Computed values

Formula & Symmetry & Method & Result \\
\hline
Ti3Fe2Co & P-3m1 & r2SCAN meta-GGA & magnetisation 0.16 T; spin polarisation at Fermi level 62 % \\
Sr2YRhO6 & P2_1/c & r2SCAN meta-GGA & magnetisation 0.17 T; spin polarisation at Fermi level -100 % \\
Li4CrSnO6 & C2 & r2SCAN+U & magnetisation 0.21 T \\
ScHfCo2 & P4/mmm & r2SCAN meta-GGA & magnetisation 0.21 T; spin polarisation at Fermi level 59 % \\
Y4SnSe2 & Cmcm & r2SCAN+rVV10 & magnetisation 0.018 T; spin polarisation at Fermi level -10 % \\
CsLiMoBr6 & C2 & r2SCAN+U+rVV10 & magnetisation 0.073 T \\
V5WRu4 & P4/mmm & r2SCAN meta-GGA & magnetisation 0.20 T; spin polarisation at Fermi level 67 % \\
TlPa2S5 & I4/mcm & r2SCAN+rVV10 & magnetisation 0.061 T \\
TlMn3O8 & C2/m & r2SCAN+U & magnetisation 0.42 T; spin polarisation at Fermi level 100 % \\
SrIrF6·2H2O & P2_1/c & r2SCAN meta-GGA & magnetisation 0.072 T \\
Rb4FeTeCl12 & P4/mmm & r2SCAN+U+rVV10 & magnetisation 0.096 T; spin polarisation at Fermi level 73 % \\
LiPa3U3S8 & R-3m & r2SCAN meta-GGA & magnetisation 0.091 T \\
TlGd(SeO4)2 & P-3m1 & r2SCAN meta-GGA & magnetisation 0.36 T \\
Fe2Ir6Zn & P4_2/mnm & r2SCAN meta-GGA & magnetisation 0.59 T; spin polarisation at Fermi level 11 % \\
Sc5TiC4 & C2/m & r2SCAN meta-GGA & magnetisation 0.084 T; spin polarisation at Fermi level -37 % \\
CsNiPaSe3 & P2_1/m & r2SCAN+rVV10 & magnetisation 0.003 T; spin polarisation at Fermi level 65 % \\
CrMn2Co & Fm-3m & r2SCAN meta-GGA & magnetisation 1.15 T; spin polarisation at Fermi level 100 % \\
Sc12Co6Ru & Im-3 & r2SCAN meta-GGA & magnetisation 0.040 T; spin polarisation at Fermi level -28 % \\
Sc6NiRh & I4/mmm & r2SCAN meta-GGA & magnetisation 0.28 T; spin polarisation at Fermi level 52 % \\
BaPtBi & P-6m2 & r2SCAN+rVV10 & magnetisation 0.011 T; spin polarisation at Fermi level -20 % \\
ordered Ba0.8Sr0.2 & R-3m & r2SCAN meta-GGA & magnetisation 0.008 T; spin polarisation at Fermi level 24 % \\
ScMnNi4 & F-43m & r2SCAN meta-GGA & magnetisation 0.86 T; spin polarisation at Fermi level -71 % \\
Cs2KNpF6 & R-3m & r2SCAN meta-GGA & magnetisation 0.20 T \\
La5AuIn4 & P4/mmm & r2SCAN meta-GGA & magnetisation 0.015 T; spin polarisation at Fermi level 9 % \\
NiGa2CrO6 & C2/c & r2SCAN+U & magnetisation 0.44 T; spin polarisation at Fermi level 100 % \\
SrCuRuO5 & C2/c & r2SCAN+U & magnetisation 0.12 T; spin polarisation at Fermi level 100 % \\
Ni5Zn2 & Cccm & r2SCAN meta-GGA & magnetisation 0.26 T; spin polarisation at Fermi level -62 % \\
Ca2CrF6 & P4_2/mnm & r2SCAN+U & magnetisation 0.35 T \\
NaVI4 & P-1 & r2SCAN+U+rVV10 & magnetisation 0.11 T \\
La3TiO6 & Cmc2_1 & r2SCAN+U & magnetisation 0.072 T \\
NiCoCrO4 & P4122 & r2SCAN+U & magnetisation 0.17 T \\
K3Cr(CN)6 & P2_1/c & r2SCAN meta-GGA & magnetisation 0.11 T \\